Calculated properties

Calculations on In4NPAs2 (R3m) (-2% uniaxial strain along [1-100]) with HISS yield a volume of 23.6 Å³ per atom.

With r2SCAN, we obtain for a neutral W vacancy in Bi2WO6 (Pca21) (W-rich) a formation energy of 13.20 eV.